DFT results

- Hf3Sr5F22 (space group P2_12_12): r²SCAN Hf 5d PDOS per atom integrated over occupied states 1.4, occupied Hf 5d band center relative to the valence band maximum -3.05 eV, F 2p PDOS per atom integrated over occupied states 5.6, occupied F 2p band center relative to the valence band maximum -1.62 eV
- AgGaMo2O8 (space group P-3m1): r²SCAN (remark: has imaginary modes) high-frequency dielectric constant ε∞ 3.62, n 1.90, birefringence Δn 0.125, reflectivity below the band gap 0.097, optical polarizability 19.5 Å³ per formula unit, ωLO,max 978 cm⁻¹